r2SCAN meta-GGA gives LaCr4Al8 in I4/mmm a unit-cell volume of 438.1 Å³, a number of formula units Z of 2 and a volume per atom of 16.85 Å³. r2SCAN-L gives Pd2Ge in P4/nmm, #129 a unit-cell volume (Z = 2) of 94.92 Å³. GGA-PBEsol gives Ca2TiCrO6 in P4/mmm a unit-cell volume (10 atoms) of 108.5 Å³ and a volume per atom of 10.85 Å³. r2SCAN meta-GGA gives GaMg2AsN4 in I-4, #82 a unit-cell volume of 188.6 Å³ and a number of formula units Z of 2. r2SCAN+D3(BJ)-ATM gives NbZrLaO6 in P312, #149 a unit-cell volume of 128.8 Å³ and a number of formula units Z of 1. HSE06 hybrid DFT predicts that Ag2In2Se3Te in C2 has a unit-cell volume (16 atoms) of 475.0 Å³. SevenNet-l3i5 (machine-learned potential) gives cesium nitrate in Pmmn, #59 a unit-cell volume of 191.2 Å³, a number of formula units Z of 2 and a volume per atom of 19.12 Å³. r2SCAN+rVV10 predicts that Au5RhCr2 in I4/mmm, #139 has a unit-cell volume of 257.4 Å³ and a number of atoms in the cell of 16. PET-OMAD-S (machine-learned potential) predicts that Mo8V in I4/mmm, #139 has a unit-cell volume of 271.2 Å³ and a number of atoms in the cell of 18. GGA-PBEsol gives copper germanide in Pm-3m, #221 a unit-cell volume of 48.73 Å³ and a number of atoms in the cell of 4. GGA-PBEsol gives Pb2Mn2S3Te in Pm a unit-cell volume (8 atoms) of 203.0 Å³ and a volume per atom of 25.38 Å³. optB86b-vdW gives indium vanadate in I4_1/a, #88 a unit-cell volume (24 atoms) of 266.7 Å³ and a volume per atom of 11.11 Å³. DFT-LDA predicts that In2BPSb2 in I-4m2, #119 has a unit-cell volume of 299.0 Å³ and a number of atoms in the cell of 12. r2SCAN meta-GGA gives BaBi2O6 in P-31m a unit-cell volume of 157.8 Å³, a number of formula units Z of 1 and a volume per atom of 17.53 Å³. rVV10 gives ScIBr in P2_1/m, #11 a unit-cell volume (6 atoms) of 181.4 Å³. SevenNet-l3i5 (machine-learned potential) gives ZnHgSSe in R3m, #160 a unit-cell volume (hexagonal axes, 12 atoms) of 303.7 Å³ and a volume per atom of 25.31 Å³. r2SCAN meta-GGA predicts that NbCaN2 in R-3m, #166 has a unit-cell volume (hexagonal axes) of 145.3 Å³, a number of formula units Z of 3 and a volume per atom of 12.11 Å³. r2SCAN meta-GGA gives SnTe3 in P4/mmm, #123 a unit-cell volume (Z = 1) of 129.3 Å³. r2SCAN meta-GGA gives Mo3TiN4 in P2/m, #10 a unit-cell volume (8 atoms) of 79.26 Å³. r2SCAN meta-GGA gives Ga2Pd2MgCa in P-3m1, #164 a unit-cell volume (6 atoms) of 114.1 Å³. r2SCAN meta-GGA predicts that RbAu(SeO4)2 in P-1 has a unit-cell volume of 194.0 Å³, a number of formula units Z of 1 and a volume per atom of 16.17 Å³. r2SCAN+D3(BJ) gives Na2Se5 in C2/m, #12 a unit-cell volume of 341.5 Å³ and a number of formula units Z of 2. PET-OMat-S (machine-learned potential) gives rutile TaO2 in P42/mnm a unit-cell volume of 71.70 Å³, a number of formula units Z of 2 and a volume per atom of 11.95 Å³. HSE06 hybrid DFT gives AgBaHTe in P3m1, #156 a unit-cell volume (Z = 1) of 101.1 Å³. r2SCAN+D3(BJ) gives 1T-vanadium disulfide a unit-cell volume of 50.50 Å³, a number of formula units Z of 1 and a volume per atom of 16.83 Å³. DFT-LDA predicts that Ga4SbAs3 in P-43m, #215 has a unit-cell volume of 186.9 Å³ and a number of atoms in the cell of 8. SOGGA predicts that Mg3CdS3Se in R3m, #160 has a unit-cell volume (hexagonal axes, 24 atoms) of 571.0 Å³ and a volume per atom of 23.79 Å³. r2SCAN meta-GGA predicts that Na2NiSe2 in Cmc21 has a unit-cell volume (20 atoms) of 424.0 Å³. GGA-PBEsol gives NiCoPd2Ge2 in P-4m2, #115 a unit-cell volume of 79.40 Å³ and a number of atoms in the cell of 6. r2SCAN meta-GGA gives ZnRuY3 in Fmmm, #69 a unit-cell volume of 952.0 Å³ and a number of formula units Z of 8. revPBE+D3(BJ) gives CdCa5O6 in P2/m, #10 a unit-cell volume of 164.8 Å³ and a number of formula units Z of 1. PET-OMAD-S (machine-learned potential) gives LaAg2Si2 in P4/mmm, #123 a unit-cell volume (Z = 1) of 95.27 Å³.